formula  symmetry  system  method  remark  result
glassy Sn0.3333O0.6667  -  Cu_Sn, site-averaged  HSE06  this method failed its lab check; a learned potential made the glass; only 3 of 6 sites gave a value  effective Hubbard U in charge state -2 2.44 eV
monoclinic UMn2Tl3Se6  C2/m  -  r2SCAN+rVV10  -  main component Vzz of the EFG tensor at Mn 0.29 ×10²¹ V/m²; EFG asymmetry (Mn) 0.10; Mn quadrupolar coupling constant CQ (absolute value) 2.35 MHz; max. NQR freq. (Mn) 0.703 MHz
cubic calcium zirconium hexafluoride  Fm-3m  (001) in-plane biaxial strain of +1.6%  AM05  -  atomic volume 19.7 A^3/atom
tetragonal Ho4Na5Si4O16F  I-4  -  r2SCAN  -  elastic stiffness C11 192 GPa; elastic stiffness C12 88.3 GPa; elastic stiffness C13 76.8 GPa; elastic stiffness C33 229 GPa; elastic stiffness C44 57.1 GPa; elastic stiffness C66 51.9 GPa